First-principles data

formula; symmetry; system; method; volume [Å^3/atom]
orthorhombic InGa₂Sc₃N₆; Amm2; ε_biax = +1% in the (001) plane; DFT (r2SCAN); 13
orthorhombic RhAsSe; Pca2₁; -; PET-MAD-S 1.6 (machine-learned potential); 18